| Crystal | Space group | Functional | Width of the fully spin-polarized energy window below the VBM [eV] | Opposite-spin CBM relative to the overall CBM [eV] |
|---|---|---|---|---|
| MoK2Cl2F4 | No. 12 | r2SCAN+U | 1.30 | 1.06 |
| CuMg2P2O8 | No. 2 | r2SCAN+U | 0.12 | 2.94 |
| NpIn2HgCl6 | No. 146 | r2SCAN+U | 0.07 | 0.67 |
| U2LaRb3S6 | No. 12 | r2SCAN+rVV10 | 2.79 | 0.30 |